DFT results

Li2NpBr6 (P-31c); r2SCAN+rVV10; m* of holes parallel to the (001) plane: 14 m0
Li$_{2}$PbPdCl$_{8}$ (#2); r2SCAN+rVV10; effective hole mass 4° away from the [1$\bar{1}$0] direction: 1.8 m0; effective hole mass 13° away from the [11$\bar{1}$] direction: 4.7 m0; effective hole mass 12° away from the [101] direction: 6.3 m0
MgWO$_{4}$ (#60); r2SCAN meta-GGA; b-axis hole effective mass: 1.9 m0; effective mass of holes in the c direction: 2.2 m0; hole effective mass along a: 8.8 m0
NaSi2N3 (Cmc21); r2SCAN meta-GGA; hole effective mass along a: 0.90 m0; effective mass of holes in the c direction: 3.5 m0; b-axis hole effective mass: 4.1 m0
GaAsS4 (P21/c); r2SCAN+rVV10; effective mass of holes in the c direction: 0.81 m0; b-axis hole effective mass: 2.3 m0; effective hole mass m$_{h}$ along the reciprocal axis a*: 28 m0
LaVON$_{2}$ (#1); r2SCAN meta-GGA; hole effective mass m$_{h}$* at 22° from the b* axis: 0.80 m0; effective hole mass 26° away from the [10$\bar{1}$] direction: 1.2 m0; effective hole mass 4° away from the [111] direction: 5.7 m0
ThZnAsN (R-3m); r2SCAN meta-GGA; m* of holes parallel to the (001) plane: 0.37 m0; effective mass of holes in the c direction: 1.9 m0
KHgScCl$_{6}$ (#163); r2SCAN+rVV10; m* of holes parallel to the (001) plane: 6.8 m0
Ba$_{4}$YU$_{3}$O$_{12}$ (#12); r2SCAN+U; b-axis hole effective mass: 6.5 m0; hole effective mass along a: 7.5 m0
Co$_{2}$AlO$_{4}$ (#74); r2SCAN+U; hole effective mass along a: 4.2 m0; b-axis hole effective mass: 8.7 m0; effective mass of holes in the c direction: 11 m0
K2CuP3S9 (P21/c); r2SCAN+rVV10; effective mass of holes at 2° to the bc-plane normal: 4.1 m0; effective hole mass along a direction tilted 2° from the c axis: 9.2 m0; b-axis hole effective mass: 14 m0
TmSCl (#59); r2SCAN+rVV10; b-axis hole effective mass: 0.40 m0; hole effective mass along a: 0.83 m0
C$_{14}$H$_{14}$N$_{4}$O$_{4}$ (#2); r2SCAN+rVV10; effective hole mass 6° away from the [111] direction: 41 m0
Ca$_{3}$In$_{2}$Br$_{8}$ (#12); r2SCAN+rVV10; m$_{h}$* (4° from a): 1.2 m0; m$_{h}$ at 4° to the (001) plane normal: 1.9 m0; b-axis hole effective mass: 4.9 m0
Mg$_{3}$Ta$_{6}$O$_{11}$ (#164); r2SCAN meta-GGA; m* of holes parallel to the (001) plane: 1.8 m0; effective mass of holes in the c direction: 3.6 m0
RbAg$_{3}$Br$_{4}$ (#121); r2SCAN+rVV10; m* of holes parallel to the (001) plane: 0.71 m0; effective mass of holes in the c direction: 5.7 m0
BaB2S4 (R-3); r2SCAN+rVV10; m* of holes parallel to the (001) plane: 1.4 m0; effective mass of holes in the c direction: 14 m0
C13H17ClN2O3S (P-1); r2SCAN+rVV10; hole effective mass m$_{h}$* at 2° from [010]: 5.1 m0
Sr2PtCl8 (C2/m); r2SCAN+rVV10; effective mass of holes in the c direction: 1.7 m0; b-axis hole effective mass: 3.3 m0; hole effective mass along a: 22 m0
C$_{15}$H$_{12}$BrN$_{3}$O (#4); r2SCAN+rVV10; b-axis hole effective mass: 2.6 m0; hole effective mass along a: 3.4 m0
MgH$_{4}$C$_{4}$O$_{6}$ (#23); r2SCAN meta-GGA; b-axis hole effective mass: 3.4 m0; hole effective mass along a: 4.0 m0; effective mass of holes in the c direction: 4.7 m0
KNa$_{2}$AuS$_{2}$ (#58); r2SCAN+rVV10; hole effective mass along a: 0.63 m0; b-axis hole effective mass: 3.9 m0; effective mass of holes in the c direction: 12 m0
TlZnInCl$_{6}$ (#149); r2SCAN+rVV10; m* of holes parallel to the (001) plane: 1.2 m0; effective mass of holes in the c direction: 0.51 m0
C15H11FO (P-1); r2SCAN+rVV10; hole effective mass m$_{h}$* at 15° from the b* axis: 3.8 m0; effective hole mass 13° away from the [11$\bar{1}$] direction: 7.8 m0
SrDy$_{2}$O$_{4}$ (#62); r2SCAN meta-GGA; effective mass of holes in the c direction: 2.4 m0; hole effective mass along a: 3.3 m0; b-axis hole effective mass: 3.6 m0
Li$_{5}$Mn$_{6}$O$_{12}$ (#1); r2SCAN+U; m$_{h}$* (4° from a): 1.7 m0; hole effective mass m$_{h}$* at 8° from the b* axis: 20 m0; effective hole mass along a direction tilted 20° from the c axis: 35 m0
Cs$_{3}$TmSc$_{2}$Te$_{6}$ (#12); r2SCAN+rVV10; hole effective mass along a: 0.34 m0; b-axis hole effective mass: 0.34 m0; hole effective mass perpendicular to the ab plane: 3.0 m0
NH$_{4}$AgMoSe$_{4}$ (#1); r2SCAN+rVV10; effective hole mass 8° away from the [110] direction: 0.52 m0; effective hole mass 3° away from the [1$\bar{1}$0] direction: 2.1 m0; m$_{h}$ at 6° to the (001) plane normal: 3.1 m0
CsErZnTe$_{3}$ (#63); r2SCAN+rVV10; hole effective mass along a: 0.18 m0; effective mass of holes in the c direction: 1.2 m0; b-axis hole effective mass: 2.5 m0
C15H14O3 (Pc); r2SCAN+rVV10; b-axis hole effective mass: 6.4 m0; effective hole mass along a direction tilted 3° from the c axis: 19 m0
BiCu$_{2}$AlSe$_{4}$ (#121); r2SCAN+rVV10; m* of holes parallel to the (001) plane: 0.51 m0; effective mass of holes in the c direction: 3.7 m0
K3IrCl6 (P21/c); r2SCAN+rVV10; effective hole mass along a direction tilted 5° from the c axis: 13 m0; b-axis hole effective mass: 17 m0; effective mass of holes at 5° to the bc-plane normal: 31 m0